Simulation summary

PdIrZr₂ (Amm2) by r2SCAN → bulk modulus 166 GPa
La₂SiO₄CN₂ (P2₁/c) by r2SCAN → electron mass (at 21° from a) 22 m_e, electron mass (along b) 23 m_e, electron mass (at 21° from the normal to the ab plane) 30 m_e
FeLi₂P₂O₇ (C2/c) by r²SCAN+U → energy above hull 21 meV/atom, density 2.65 g/cm³
PaAg₂Rb₂Te₄ (C2/m) by r²SCAN+rVV10 → energy above hull 0.0 meV/atom, cohesive energy 3.70 eV/atom, density 6.24 g/cm³, formation energy with spin-orbit coupling -0.925 eV/atom